formula, space group, functional, result
Sr3Bi2Se4Te2, "R-3m, #166", rVV10, unit-cell volume (hexagonal axes) 1076 Å³; number of formula units Z 3; volume per atom 32.60 Å³
CsNaAu, "I4/mmm, #139", DFT-r2SCAN, unit-cell volume (12 atoms) 455.6 Å³
Y3Pd3Tl2Bi, Amm2, DFT-r2SCAN, unit-cell volume (18 atoms) 404.3 Å³
BiScO3, "R3c, #161", PET-MAD-S 1.6 (machine-learned potential), unit-cell volume (hexagonal axes) 410.0 Å³; number of formula units Z 6